DFT results

Mo2Ti2V (R-3m)
functional: MACE-MPA-0 (machine-learned potential)
unit cell volume (hexagonal axes): 233.5 Å³
number of formula units Z: 3

Mo2Nb (P-3m1)
functional: PET-OMAD-S (machine-learned potential)
unit cell volume: 47.87 Å³
number of atoms in the cell: 3

AlLaSe2 (Pmn2_1)
functional: AM05
unit-cell volume: 187.3 Å³
number of atoms in the cell: 8

Au2CdSe4Si (Pmn2_1)
functional: DFT-PBEsol
conventional cell volume (Z = 2): 390.8 Å³

Ba3O7Zr2 (I4/mmm)
functional: r²SCAN0
conventional cell volume (Z = 2): 380.6 Å³
volume per atom: 15.86 Å³

MgTl3 (P6_3/mmc)
functional: PET-OMAD-S (machine-learned potential)
conventional cell volume (8 atoms): 211.8 Å³

IrLu2O5 (C2/m)
functional: DFT-r2SCAN
unit cell volume: 407.0 Å³
number of formula units Z: 4

GaTi6Zn (Pm-3)
functional: DFT-r2SCAN
conventional cell volume (Z = 1): 128.2 Å³